Calculated properties

Crystal, Symmetry, Case, Method, Result
SrMgCu2, R-3m, -, r²SCAN, D(E) averaged from about 0.2 eV below to about 0.2 eV above EF 0.464 states/eV per atom; mean Fermi speed 7.149 10⁵ m/s; polarization-averaged intraband plasma energy 5.760 eV; ab-plane unscreened plasma frequency 6.459 eV; intraband plasma frequency ωp (E ∥ c) 4.014 eV; orientation-averaged ρλ product 12.48 10⁻¹⁶ Ω m²
Y2CuZnAs2O2, P-4m2, -, BEEF-vdW, D(E) averaged from about 0.2 eV below to about 0.2 eV above EF 0.200 states/eV per atom
Ti4RuAlC2, #187, in the Zr4RuAlC2 lattice, SCAN, D(E) averaged from about 0.2 eV below to about 0.2 eV above EF 0.702 states/eV per atom
Zr3ZnAl2, #123, -, AM05, D(E) averaged from about 0.2 eV below to about 0.2 eV above EF 0.863 states/eV per atom
PtAu5, #12, at 8 gigapascals, HSE12, D(E) averaged from about 0.2 eV below to about 0.2 eV above EF 0.232 states/eV per atom
CsMoTeO6, #149, -, DFT-LDA, D(E) averaged from about 0.2 eV below to about 0.2 eV above EF 0.199 states/eV per atom
FeNi7, #187, -, r²SCAN, D(E) averaged from about 0.2 eV below to about 0.2 eV above EF 1.226 states/eV per atom; spin polarization P close to the Fermi level -77.53 %; maximum site-projected spin moment 3.179 Bohr magnetons; μ_orb of the most magnetic element 0.053 Bohr magnetons
HfNbTi3C5(110), #107, 4.4 Å slab, r²SCAN, D(E) averaged from about 0.2 eV below to about 0.2 eV above EF 0.254 states/eV per atom